DFT results

Calculations on the Be_Al defect in cordierite (Al4Mg2O18Si5) (site 8k at 0.25 0.25 0.25) with r2SCAN with HSE06 band edges (remark: further charges may be stable) yield a transition level above valence band (0/-1) of 2.25 eV and a transition level below conduction band (0/-1) of 4.47 eV. Calculations on Zr vacancy in ZrSnS3 [Pnma] with r2SCAN+rVV10 with HSE06 band edges (remark: further charges may be stable) yield a transition level above valence band (+2/0) of 0.18 eV, a transition level below conduction band (+2/0) of 1.35 eV, a transition level above valence band (0/-2) of 0.60 eV, a transition level below conduction band (0/-2) of 0.93 eV, a transition level above valence band (-2/-4) of 0.90 eV and a transition level below conduction band (-2/-4) of 0.62 eV. With DD-RSH-CAM, we obtain for S on F's site in AgBiF4 [P4/mmm] a transition level above valence band (0/-1) of 3.12 eV and a transition level below conduction band (0/-1) of 2.98 eV. With HSE06, we obtain for the F_Se defect in antifluorite Na2Se a transition level above valence band (+1/0) of 2.66 eV and a transition level below conduction band (+1/0) of 0.39 eV. With DD-RSH-CAM, we obtain for the As_S defect in AsCdGaS [R3m, #160] (remark: further charges may be stable) a transition level above valence band (0/-1) of 0.40 eV and a transition level below conduction band (0/-1) of 1.23 eV. With HSE06, we obtain for the F_O–Ca_Zr complex in monoclinic O2Zr [P21/c, #14] (remark: the host may rearrange around Ca_Zr–F_O(+1)) a transition level above valence band (+1/-1) of 1.12 eV and a transition level below conduction band (+1/-1) of 4.09 eV. With HSE06, we obtain for the Si_As defect in As2O9Zn4 [P21/c, #14] (site 4e at 0.0 0.52 0.21) (remark: further charges may be stable) a transition level above valence band (0/-1) of 0.73 eV and a transition level below conduction band (0/-1) of 3.07 eV. With HSE06, we obtain for the Nb_Ta defect in Ta0.2857O0.7143 glass (mean over sites) (remark: this method failed its lab check; a learned potential made the glass; often metastable) a transition level above valence band (-1/-2) of 4.88 eV and a transition level below conduction band (-1/-2) of 0.00 eV. With r2SCAN with HSE06 band edges, we obtain for the V_Ag defect in kesterite Ag2Se4SiZn (site 2c at 0 0.5 0.25) a transition level above valence band (0/-1) of 0.09 eV and a transition level below conduction band (0/-1) of 1.88 eV. Calculations on the Si_i–Al_Si complex in Si with HSE06 (remark: Al_Si–Si_i(+2) has rearranged away from the named sites; Al_Si–Si_i(+1) has rearranged away from the named sites) yield a transition level above valence band (+2/+1) of 0.21 eV and a transition level below conduction band (+2/+1) of 0.94 eV. Calculations on the H_i defect in ilmenite-type CuO3V [R-3, #148] with HSE06 yield a transition level above valence band (+1/0) of 0.39 eV and a transition level below conduction band (+1/0) of 1.07 eV. Calculations on K on Ba's site in BaNbSbO6 [P-31c] with DD-RSH-CAM yield a transition level above valence band (+1/0) of 1.65 eV, a transition level below conduction band (+1/0) of 4.29 eV, a transition level above valence band (0/-1) of 1.84 eV and a transition level below conduction band (0/-1) of 4.10 eV. With DD-RSH-CAM, we obtain for interstitial Zn in ZnS [P3m1] (remark: further charges may be stable) a transition level above valence band (+2/+1) of 2.73 eV, a transition level below conduction band (+2/+1) of 1.37 eV, a transition level above valence band (+1/0) of 2.97 eV and a transition level below conduction band (+1/0) of 1.12 eV. With r2SCAN with HSE06 band edges, we obtain for the Al_Si defect in AsMg2P3Si2 [C2, #5] a transition level above valence band (0/-1) of 0.05 eV and a transition level below conduction band (0/-1) of 1.88 eV. With HSE06, we obtain for As on Si's site in MgHgSi2P4 [I-4] (site 2d at 0 0.5 0.75) a transition level above valence band (+1/0) of 1.72 eV, a transition level below conduction band (+1/0) of 0.48 eV, a transition level above valence band (0/-1) of 1.90 eV and a transition level below conduction band (0/-1) of 0.30 eV. Calculations on the F_S defect in stannite Ag2CdS4Sn with r2SCAN+rVV10 with HSE06 band edges yield a transition level above valence band (+1/-1) of 1.03 eV and a transition level below conduction band (+1/-1) of 0.28 eV. Calculations on the N_i defect in CMgN2 [P63/mmc, #194] with r2SCAN with HSE06 band edges yield a transition level above valence band (-2/-3) of 4.17 eV and a transition level below conduction band (-2/-3) of 0.80 eV. Calculations on the Be_i defect in BeSe2Zn [I-42d, #122] with r2SCAN with HSE06 band edges (remark: further charges may be stable) yield a transition level above valence band (+2/0) of 2.39 eV, a transition level below conduction band (+2/0) of 1.22 eV, a transition level above valence band (0/-2) of 2.97 eV and a transition level below conduction band (0/-2) of 0.64 eV. Calculations on the Li_Zn defect in In2Se6Zn3 [R3, #146] with r2SCAN+rVV10 with HSE06 band edges (remark: further charges may be stable) yield a transition level above valence band (0/-1) of 0.65 eV and a transition level below conduction band (0/-1) of 1.23 eV. With r2SCAN+rVV10 with HSE06 band edges, we obtain for the Li_Hg defect in BeHg4Se5 [I-4, #82] a transition level above valence band (0/-1) of 0.01 eV and a transition level below conduction band (0/-1) of 0.60 eV. With DD-RSH-CAM, we obtain for the V_Ag defect in Ag2BiSbSe4 [Imma, #74] (site 4a at 0 0 0) a transition level above valence band (0/-1) of 0.00 eV and a transition level below conduction band (0/-1) of 0.62 eV. Calculations on Li on Hg's site in HgCd2Te2Se [Cmc21] with r2SCAN+rVV10 with HSE06 band edges yield a transition level above valence band (0/-1) of 0.03 eV and a transition level below conduction band (0/-1) of 0.98 eV. With HSE06, we obtain for the Cl_O defect in K2Zn(H2P2O7)2·2H2O [P-1, #2] (site 2i at 0.05 0.21 0.77) a transition level above valence band (+1/-1) of 4.32 eV and a transition level below conduction band (+1/-1) of 2.82 eV. Calculations on the Ni_Mg defect in AgGaMg2Te4 [I-42m, #121] with DD-RSH-CAM yield a transition level above valence band (0/-1) of 2.44 eV and a transition level below conduction band (0/-1) of 0.23 eV.